When stannite Cu2MnSnS4 (I-42m) is calculated with PBEsol (remark: other calculations of this phase find no net moment), the total magnetic moment per formula unit is 4.81 μB.

When WRu₄Ga₃ (R3̄m, no. 166) is calculated with rev-vdW-DF2, the total magnetic moment per formula unit is 0.00 μB.

We ran r2SCAN+U on CdCrPuO₆ (P3̄1c, no. 163) and found that its total magnetic moment per formula unit is 4.00 μB.

We ran r2SCAN on zincochromite (ZnCr₂O₄) and found that its total magnetic moment per formula unit is 0.00 μB.

When Sc6MoO12 (R-3) is calculated with HSE06, the total magnetic moment per formula unit is 0.00 μB.

We ran r2SCAN+U on Ba₂CrSnO₆ (I4/mmm, no. 139) and found that its total magnetic moment per formula unit is 0.00 μB.

We ran r2SCAN on Y₃Ga₃Al₂ (Cmcm, no. 63) and found that its total magnetic moment per formula unit is 1.11 μB.

We ran r2SCAN+rVV10 on Zn2NBr (I-42d) and found that its total magnetic moment per formula unit is 0.00 μB.

When PrTeI (Pmmn, no. 59) is calculated with HSE06+D3 (remark: 4f moments left out), the total magnetic moment per formula unit is 0.00 μB.

We ran vdW-DF-C09 on MnFe2Ni3 (P4/mmm) (remark: another spin order may be lower) and found that its total magnetic moment per formula unit is 10.90 μB.

We ran r2SCANh on OF₂ (Aea2, no. 41) and found that its total magnetic moment per formula unit is 0.00 μB.

We ran r2SCAN on Hf₃Ni₂Si₃ (Cmcm, no. 63) and found that its total magnetic moment per formula unit is 0.00 μB.

We ran r2SCAN+U on Sr₃Fe₂O₅ (Cmmm, no. 65) and found that its total magnetic moment per formula unit is 0.00 μB.

We ran r2SCAN on LiMgNi2Ga2 (P-3m1) and found that its total magnetic moment per formula unit is 0.00 μB.

When Y₂O₂(O₂) (C2/m, no. 12) is calculated with PBEsol, the total magnetic moment per formula unit is 0.00 μB.

When Sr₃CrOsO₇ (I4mm, no. 107) is calculated with r2SCAN, the total magnetic moment per formula unit is 0.00 μB.

When Zr₂CP (P6₃/mmc, no. 194) is calculated with r2SCAN, the total magnetic moment per formula unit is 0.00 μB.

When eta-AuSn₄ (Ccce, no. 68) is calculated with r2SCAN, the total magnetic moment per formula unit is 0.00 μB.

When Al₂SiO₂N₂ (P2₁/m, no. 11) is calculated with r2SCAN, the total magnetic moment per formula unit is 0.00 μB.

We ran rev-vdW-DF2 on FePt2Ni (C2/m) (remark: another spin order may be lower) and found that its total magnetic moment per formula unit is 4.67 μB.

We ran r2SCAN on Pt₁₄CuGe (P4/mmm, no. 123) and found that its total magnetic moment per formula unit is 0.00 μB.

When TaFe₄Zn (F4̄3m, no. 216) is calculated with HISS, the total magnetic moment per formula unit is 8.67 μB.

We ran r2SCAN+U on K₃ZnW₂O₉ (Cmme, no. 67) and found that its total magnetic moment per formula unit is 0.00 μB.

When BaBOF3 (P21/c) is calculated with r2SCAN, the total magnetic moment per formula unit is 0.00 μB.